Calculated properties

ZnMnSnF6 in P-31c was studied in r2SCAN+U, where its average volume per atom equals 14.5 Å3/atom. Ba3VO5 in I4/mcm was studied in r2SCAN+U (remark: has imaginary modes), where its softest phonon mode frequency (negative if unstable) equals -91 cm⁻¹, its maximum phonon frequency equals 819 cm⁻¹ and its ωLO,max at Γ equals 811 cm⁻¹. Within DFT (r2SCAN), ScRu4ZnGa2 in P4/mmm is found to have a Vzz at the Sc nucleus of -0.53 ×10²¹ V/m², an EFG asymmetry parameter η at the Sc site of 0.00, a magnitude of CQ(Sc) of 2.81 MHz, a highest pure quadrupole resonance frequency of scandium of 0.601 MHz, a Vzz at the Ru nucleus of -3.11 ×10²¹ V/m² and an EFG asymmetry parameter η at the Ru site of 0.46. Within r2SCAN+U, dineptunium pentoxide in P2/c is found to have an average Bader charge of Np of 2.74 e and an average Bader charge of O of -1.10 e. Within r2SCAN+rVV10, C12H10N2O7S2Zn2 in P-1 is found to have a single-crystal elastic constant C24 of -4.0 GPa, a single-crystal elastic constant C25 of -2.2 GPa, a single-crystal elastic constant C26 of -7.4 GPa, a single-crystal elastic constant C34 of -7.1 GPa, a single-crystal elastic constant C35 of -8.1 GPa and a single-crystal elastic constant C36 of -3.1 GPa. Within PET-OMat-S (machine-learned potential), CaLi2SiSTe3 in Cm is found to have a lowest zone-center optical phonon frequency (negative if imaginary) of 59.02 cm⁻¹. Within r2SCAN+rVV10, the (100) surface of InGa2S4 in Imm2 is found to have a surface energy σ of 0.52 J/m². Within DFT-PBEsol, ScRu4Ge2 in P4_2/mnm is found to have a magnetization M of 0.00 μB/atom.